First-principles data

formula, symmetry, functional, min. optical phonon freq. at Γ (imag. as negative) [cm-1], directionally averaged linear coefficient of thermal expansion (CTE) at 300 K [ppm/K], heat-capacity-weighted average of the mode Grüneisen parameters at 300 K, isobaric heat capacity at 300 K [J/(mol K)], 298.15 K entropy [J/(mol K)]
LiAg2Si, #225, GGA-PBEsol, 104.9, 20.77, 2.257, 95.72, 136.68
Li2AgGe, #216, PET-OMAD-S (machine-learned potential), 141.2, 23.67, 1.635, 92.80, 120.84